Calculated properties

- rhombohedral Na2BiPuO6 (R3): r2SCAN unit cell volume (hexagonal axes) 428.4 Å³, number of formula units Z 3, volume per atom 14.28 Å³
- monoclinic Ga3Te2Se (Cm): PET-MAD-S 1.6+D3(BJ) (machine-learned potential) unit cell volume (24 atoms) 689.4 Å³, volume per atom 28.73 Å³
- trigonal Hf3ZrSn2C2 (P3m1): r2SCAN unit cell volume 140.0 Å³, number of atoms in the cell 8, volume per atom 17.50 Å³
- monoclinic CuTi27N21 (Cm): r2SCAN unit-cell volume 1039 Å³, number of atoms in the cell 98